Computed values

Formula	Space group	Case	Functional	Remark	Result
CaPt3Sn2	P6/mmm	-	r2SCAN meta-GGA	-	Bader volume averaged over Ca sites 14.8 Å^3; Bader volume averaged over Pt sites 24.0 Å^3; Bader volume averaged over Sn sites 18.1 Å^3
rhombohedral AuMoPd$_2$	R3m	-	r2SCAN meta-GGA	-	Mo 4d contribution to N(E$_F$) in states per eV per Mo atom 1.36; Pd 4d contribution to N(E$_F$) in states per eV per Pd atom 0.63; Au 5d contribution to N(E$_F$) in states per eV per Au atom 0.12
CsKH4	P1	-	HSE06 hybrid DFT	-	calculated smallest direct band-gap energy E$_g$,dir 3.74 eV; calculated band gap with SOC 3.74 eV
rhombohedral As$_4$CdGa$_4$Se	R3m	-	r2SCAN meta-GGA	-	D$_{calc}$ 5.37 g/cm3; ΔE vs. competing phases 24 meV/atom; cohesive energy (E$_{coh}$) 3.14 eV atom⁻¹
half-Heusler AgMgSb (100) surface	-	-	r2SCAN meta-GGA	on (100), nearest to Mg and Sb	DFT-r2SCAN reaction barrier for H$_2$ dissociation starting from the free molecule and clean surface 0.81 eV; r²SCAN transition state energy for dissociative chemisorption of H$_2$ 0.81 eV
tetragonal CsNi$_2$P$_2$	I4/mmm	-	r2SCAN meta-GGA	-	α²F-weighted log-average phonon energy from r2SCAN 15.8 meV; λ$_L$ (clean limit, r2SCAN) 52 nm; intrinsic coherence length ξ$_0$ from r²SCAN 486 nm; r2SCAN superconducting gap anisotropy on the Fermi surface 44 %; r2SCAN-calculated λ × mean-squared phonon energy 236 meV²
Ba3SrMg4F16	Cm	-	DD-r²SCANH with spin-orbit coupling	-	calculated energy band gap 12.56 eV
C5H11NO5S	P-1	-	r²SCAN+rVV10	-	Bader volume averaged over C sites 7.1 Å^3; Bader volume averaged over H sites 5.6 Å^3; Bader volume averaged over O sites 15.7 Å^3; Bader volume averaged over N sites 13.5 Å^3; Bader volume averaged over S sites 4.0 Å^3
triclinic FeGaMn$_2$O$_6$	P1	evaluated at temperature T = 300 K	r²SCAN+U	-	50% thermal conductivity accumulation frequency at 100 nm grain size 105 cm-1; 90% thermal conductivity accumulation frequency at 100 nm grain size 265 cm-1
orthorhombic Ba$_3$In$_4$Zn	Pmmn	-	r2SCAN meta-GGA	-	principal EFG component V$_{zz}$ at the Zn site 4.63 ×10²¹ V/m²; zinc electric field gradient (EFG) asymmetry parameter 1; modulus of the zinc nuclear quadrupole coupling e²Qq/h 13.7 MHz; highest nuclear quadrupole resonance frequency of zinc 3.61 MHz
Fr2K(CO3)2	C2/m	-	r2SCAN meta-GGA	-	density of states at the Fermi level with spin-orbit coupling 0.84 per eV per atom
orthorhombic Mo$_3$V$_2$W$_3$	Immm	-	r2SCAN meta-GGA	-	interband contribution to ε$_2$ at 3 eV 22; interband contribution to ε$_2$ at 5 eV 20
Sr3Fe2O5	Immm	at 4 GPa	r2SCAN meta-GGA	without LO-TO splitting	highest phonon wavenumber at q = 0 (without LO–TO splitting) 549 cm-1
Fe8Co3Au	P4/mmm	(001) surface	r2SCAN meta-GGA	-	surface energy γ 2.06 J/m^2
InGaN$_2$ (110) [wurtzite (10-10)] covered by TaVO$_5$ (100)	-	-	r²SCAN+rVV10 with HSE06 band edges	-	valence-band offset (TaVO$_5$ minus InGaN$_2$) -2.78 eV; conduction-band offset (TaVO$_5$ minus InGaN$_2$) -0.88 eV
tetragonal B$_2$Ca$_2$InRh$_5$	P4/mbm	-	r2SCAN meta-GGA	-	electron occupation of the 4d subshell per rhodium atom 8.4; centre of gravity of the occupied Rh 4d states with respect to the Fermi energy -2.54 eV; electron occupation of the 5s subshell per indium atom 1.1; centre of gravity of the occupied In 5s states with respect to the Fermi energy -6.27 eV; electron occupation of the 5p subshell per indium atom 2.3; centre of gravity of the occupied In 5p states with respect to the Fermi energy -2.96 eV